Calculated properties

Crystal & Space group & Functional & Result \\
\hline
Na2HgSnSeS3 & P1 & PBEsol & cell volume (8 atoms) 219.7 Å³ \\
MnPt$_3$ & P6$_3$/mmc, No. 194 & r²SCAN & volume of the unit cell 120.5 Å³; number of formula units Z 2; volume per atom 15.06 Å³ \\
IrPSe & P2$_1$3, No. 198 & r²SCAN & unit cell volume (Z = 4) 198.1 Å³ \\
Pt3Au & C2/c & PBEsol & cell volume V (16 atoms) 247.5 Å³; volume per atom 15.47 Å³ \\
gamma-InSe & R3m, No. 160 & r²SCAN+D4 & conventional cell volume (hexagonal axes) 357.8 Å³; number of formula units Z 6 \\
CsRb$_2$Sb$_2$Br$_9$ & P$\bar{3}$m1, No. 164 & r²SCAN+rVV10 & unit cell volume (Z = 1) 502.7 Å³ \\
Si$_3$Sb$_4$ & P$\bar{4}$3m, No. 215 & PBEsol & unit cell volume (7 atoms) 191.1 Å³; volume per atom 27.31 Å³ \\
Sc4NO3 & Pm-3m & OFR2 & cell volume (Z = 1) 87.56 Å³; volume per atom 10.94 Å³ \\
IrInBi & F$\bar{4}$3m, No. 216 & LDA & unit cell volume 268.3 Å³; number of atoms in the cell 12 \\
Sm$_2$Ru$_2$O$_7$ pyrochlore & - & r²SCAN & conventional cell volume 1089 Å³; number of formula units Z 8 \\
body-centered cubic Sr & - & PBEsol & unit cell volume 102.3 Å³; number of atoms in the cell 2; volume per atom 51.15 Å³ \\
ZrO2 & P42/nmc & PET-OMat-S (machine-learned potential) & unit cell volume 69.35 Å³; number of formula units Z 2 \\
In$_2$AsSb & I$\bar{4}$2d, No. 122 & PBEsol & volume of the conventional unit cell 500.1 Å³; number of formula units Z 4 \\
CeAu2Al2 & P4/nmm & r²SCAN & unit cell volume (Z = 2) 204.0 Å³ \\
Sc$_5$C$_3$N & P6$_3$mc, No. 186 & PBEsol & cell volume 274.4 Å³; number of formula units Z 2; volume per atom 15.24 Å³ \\
AgAlSeS & I212121 & PET-OMAD-S (machine-learned potential) & unit-cell volume (16 atoms) 356.4 Å³; volume per atom 22.28 Å³ \\
ZrB12 & Fm-3m & rSCAN & volume of the conventional unit cell (52 atoms) 401.7 Å³ \\
Sr2CuO4 & I4/mmm & PBEsol & conventional cell volume (Z = 2) 179.0 Å³ \\
Nb$_2$Co$_2$GaBi & I$\bar{4}$2d, No. 122 & HSE06 & unit cell volume 399.2 Å³; number of formula units Z 4 \\
GdCuS2 & P21/c & r²SCAN+rVV10 & cell volume V (Z = 4) 298.6 Å³ \\
MnCo3Ga2 & P-3m1 & MACE-MPA-0 (machine-learned potential) & cell volume (12 atoms) 143.1 Å³ \\
Al$_6$P$_2$NAs$_3$ & P31m, No. 157 & LDA & unit-cell volume (Z = 1) 227.3 Å³ \\
rhombohedral Sb2Se3 & R-3m & r²SCAN+D3(BJ) & unit-cell volume (hexagonal axes, 15 atoms) 405.1 Å³; volume per atom 27.00 Å³ \\
CsRbSF$_6$ & P3m1, No. 156 & OFR2 & cell volume 149.7 Å³; number of atoms in the cell 9 \\
Ti$_3$RuRh$_2$ & P4/mmm, No. 123 & r²SCAN & unit-cell volume (6 atoms) 87.72 Å³ \\
Zr$_3$O$_3$N$_2$ & Cmcm, No. 63 & HSE06 & conventional cell volume (Z = 4) 454.1 Å³ \\
ZnAs$_2$ & I4$_1$22, No. 98 & OFR2 & unit cell volume 251.3 Å³; number of formula units Z 4; volume per atom 20.94 Å³ \\
LaGeBi2 & P4/mmm & MS-PBEl & unit cell volume 111.0 Å³; number of formula units Z 1; volume per atom 27.75 Å³ \\
ordered In$_{0.6}$Al$_{0.4}$P & I$\bar{4}$m2, No. 119 & AM05 & cell volume V 474.2 Å³; number of atoms in the cell 20 \\
Rb2CaHfTe4 & P2/m & r²SCAN+rVV10 & conventional cell volume 283.7 Å³; number of atoms in the cell 8 \\
Au2InO4 & I41/a & MACE-MPA-0 (machine-learned potential) & volume of the unit cell 361.4 Å³; number of formula units Z 4 \\
MnCrAsO$_6$ & P$\bar{4}$2$_1$m, No. 113 & PBE+U & conventional cell volume (Z = 2) 178.9 Å³ \\